First-principles data

Zn4As2IBr (I-4) by vdW-DF-C09 => volume of the conventional unit cell 423.2 Å³, number of atoms in the cell 16
VTc2Si (Fm-3m) by DFT-r2SCAN => unit cell volume (Z = 4) 210.6 Å³, volume per atom 13.16 Å³
monoclinic In2Ga2SiO8 (C2/m) by DFT-PBEsol => cell volume (Z = 2) 314.1 Å³
trigonal Ca2ThS3 (P-3m1) by DFT-r2SCAN => unit cell volume (Z = 2) 278.2 Å³
trigonal HfMoSi2C4 (P3m1) by PET-OMat-S (machine-learned potential) => unit cell volume 99.80 Å³, number of atoms in the cell 8
orthorhombic calcium stannate (Cmcm) by DFT-r2SCAN => unit cell volume 243.6 Å³, number of atoms in the cell 20
trigonal K2Ca2Si2O7 (P-31m) by DFT-r2SCAN => volume of the conventional unit cell 174.7 Å³, number of formula units Z 1
tetragonal Y6Fe13Sn (I4/mcm) by DFT-r2SCAN => volume of the unit cell (Z = 4) 1469 Å³
trigonal Ti3TaZn2C2 (P3m1) by PET-MAD-S 1.6 (machine-learned potential) => unit cell volume 108.6 Å³, number of formula units Z 1
monoclinic Sc3CuGe3 (C2/m) by DFT-r2SCAN => volume of the conventional unit cell (28 atoms) 500.6 Å³
monoclinic Rb3Au2I5 (C2/m) by DFT-PBE => cell volume 1420 Å³, number of atoms in the cell 20
monoclinic Cs3Tb2DyTe6 (C2/m) by r2SCAN+rVV10 => unit cell volume (24 atoms) 932.4 Å³
orthorhombic Lu3NbO7 (Cmmm) by DFT-r2SCAN => cell volume (Z = 2) 285.1 Å³, volume per atom 12.96 Å³
Ga6NP3As2 (Pm) by DFT-r2SCAN => volume of the unit cell 232.6 Å³, number of formula units Z 1
LiCa2PaTe4 (P2/m) by r2SCAN+rVV10 => volume of the conventional unit cell (8 atoms) 246.1 Å³
rhombohedral SnGeSeTe (R3m) by DFT-r2SCAN => unit-cell volume (hexagonal axes) 337.8 Å³, number of formula units Z 3, volume per atom 28.15 Å³
orthorhombic potassium manganese chloride (Pnma) by r2SCAN+U+rVV10 => unit cell volume (20 atoms) 486.6 Å³
trigonal Ni2In3 (P-3m1) by DFT-PBEsol => volume of the conventional unit cell 86.29 Å³, number of atoms in the cell 5
monoclinic Cd8Cu (C2/m) by PET-OMat-S (machine-learned potential) => cell volume V (18 atoms) 390.7 Å³
Zn5S4Te (I-4) by DFT-r2SCAN => volume of the unit cell (20 atoms) 422.9 Å³
rhombohedral PbNi3O6 (R3) by r2SCAN+U => unit cell volume (hexagonal axes) 311.1 Å³, number of atoms in the cell 30, volume per atom 10.37 Å³
tetragonal CaCu2SiP (I4mm) by DFT (LDA) => cell volume 147.6 Å³, number of formula units Z 2
cubic indium monotelluride (Pm-3m) by DFT-r2SCAN => unit cell volume (Z = 1) 57.52 Å³
orthorhombic Sc2Mn3Ge (Ama2) by DFT-r2SCAN => unit-cell volume 402.7 Å³, number of atoms in the cell 24